Calculated properties

Task: estimate the r2SCAN-L result for Li2KCsTe2 (space group P-3m1) (remark: doubtful: the cell isn't fully relaxed).
Answer: volume of the unit cell 199.6 Å³ and number of atoms in the cell 6